First-principles data

Crystal, Space group, Theory, Remark, E_form [eV atom⁻¹]
trigonal HfZr3Pt2N2 (hafnium zirconium platinum nitride), No. 156, r2SCAN+rVV10, doubtful: it includes the strain energy of another functional's geometry, -1.39
trigonal FeSc2AlO6 (iron scandium aluminum oxide), No. 157, r2SCAN+U, -, -3.23
monoclinic Ru-Pt-Ni compound Ru3Pt2Ni, No. 8, hybrid DFT (HSE06), doubtful: it includes the strain energy of another functional's geometry, 0.11
rhombohedral Ga4BAs4Sb, No. 160, hybrid DFT (HSE06), doubtful: it includes the strain energy of another functional's geometry, -0.17
tetragonal Cr-Rh-Pt-Pd compound CrRhPtPd, No. 99, DFT (r2SCAN), -, -0.22
tetragonal Ca-Rh-Ga compound CaRhGa5, No. 123, DFT (r2SCAN), -, -0.48
cubic V-Pt-Zn compound V6PtZn, No. 200, DFT (PBEsol), -, -0.25
cubic Ti-Mo-Al compound Ti2MoAl, No. 225, DFT (r2SCAN), -, -0.35
trigonal Cs2Y2S3Te, No. 156, rev-vdW-DF2, doubtful: it includes the strain energy of another functional's geometry, -1.86
trigonal W3S5Se, No. 156, r2SCAN+D3(BJ), -, -0.93
hexagonal V4InSnC2 (vanadium indium tin carbide), No. 187, OFR2, -, -0.43
monoclinic KTi2F7 (potassium titanium fluoride), No. 10, r2SCAN+U, -, -3.60
trigonal CaGeSeO6, No. 149, DFT (r2SCAN), -, -1.73
Ba2TaO4, I4/mmm, DFT (r2SCAN), -, -3.05
monoclinic Sr3MgGeP4, No. 14, DFT (r2SCAN), -, -1.02
orthorhombic Cr-Rh-Ga compound CrRh6Ga5, No. 65, DFT (r2SCAN), -, -0.67